## ZrTaCN [R3m]
DFT-r2SCAN results
d_NN(Ta–C): 2.19 angstrom
d_NN(Ta–N): 2.26 angstrom
d_NN(Zr–C): 2.28 angstrom